Calculated properties

formula  symmetry  method  a* − b*
tetragonal Cr3MnGa2  #99  r2SCAN  -6.6